Computed values

Compound	Space group	Functional	Remark	Result
Ba2HfO4	I4/mmm	r²SCAN+rVV10	-	magnetic moment 0.00 μB/formula unit
monoclinic RbMnMo2O8	#12	DFT-r2SCAN	-	total spin moment per formula unit 0.00 μB
orthorhombic BaSrCu6O8	#71	DFT-HSE06	doubtful; another spin order may be lower	total magnetic moment 2.00 μB per formula unit
triclinic La4Cu6MnS10	#2	vdW-DF2	-	total magnetic moment per formula unit 5.00 μB
cubic RuCu2	#225	WC	another spin order may be lower	total magnetic moment per formula unit 1.6 μB
hexagonal Ta6Si3B	#193	DFT-r2SCAN	-	magnetic moment per formula unit 0.00 μB
tetragonal Cr3Ga2	#127	DFT-PBEsol	not the ground state	total spin moment per formula unit 2.01 μB
orthorhombic Fe5Pt6Pd	#65	TM	-	net moment 18.06 μB/formula unit
orthorhombic Mg2(BO3)F	#62	r²SCAN+rVV10	-	magnetic moment 0.00 μB/formula unit
orthorhombic Sr2MnAlO5	#26	DFT-r2SCAN	-	magnetic moment 0.00 μB/formula unit
monoclinic Ca2Fe3Sb2O12	#12	r²SCAN+U	-	net moment 0.00 μB/formula unit
orthorhombic CaAgPO4	#63	DFT-r2SCAN	-	total spin moment 0.00 μB/formula unit
tetragonal Li2Sr2Nb3O10	#139	DFT-r2SCAN	-	magnetic moment per formula unit 0.00 μB
Lu12Zr10GeSiO42	Cm	DFT-r2SCAN	-	total magnetic moment per formula unit 0.00 μB
langasite-type Ba3Ga3NbSi2O14	-	r²SCANh	-	magnetic moment 0.00 μB/formula unit
orthorhombic In4AsP3	#38	r²SCAN+rVV10	-	magnetic moment 0.00 μB per formula unit
monoclinic NbVO5	#7	DFT-r2SCAN	-	net moment per formula unit 0.00 μB
orthorhombic Sc2TiN3	#71	DFT-r2SCAN	-	total spin moment 0.00 μB per formula unit
cubic Pm2O3	#206	r²SCAN+rVV10	4f moments left out	total magnetic moment 0.00 μB/formula unit
tetragonal ScTi4N5	#139	DFT-r2SCAN	-	total magnetic moment 0.00 μB/formula unit
tetragonal NaLaSn2S4	#119	r²SCAN+rVV10	-	total spin moment 0.00 μB per formula unit
monoclinic V3Se4	#12	DFT-HSE06	other calculations of this phase find no net moment	magnetic moment per formula unit 2.00 μB
rhombohedral BaGa2As2O7	#155	DFT-HSE06	-	net magnetic moment per formula unit 0.00 μB
triclinic Ta2Se9	#2	r²SCAN+rVV10	-	net moment 0.00 μB per formula unit
tetragonal Cs2RuClBr5	#107	optB88-vdW	other calculations of this phase find no net moment	net magnetic moment 2.00 μB per formula unit
tetragonal RbMnF5	#83	r²SCAN+U	-	total spin moment per formula unit 0.00 μB
tetragonal SrCuP	#129	DFT-r2SCAN	-	net moment 0.00 μB per formula unit
tetragonal Ag2PbZnS4	#82	r²SCAN+rVV10	-	total spin moment 0.00 μB per formula unit
monoclinic K4Fe2O5	#14	r²SCAN+U	-	net moment per formula unit 0.00 μB
rhombohedral LuBrF	#166	r²SCAN+rVV10	-	total magnetic moment 0.00 μB/formula unit
hexagonal Ni2CrGaO5	#194	PBE+U	-	total magnetic moment 0.00 μB per formula unit
cubic Mn2HfAl	#225	DFT-r2SCAN	-	total spin moment 5.39 μB/formula unit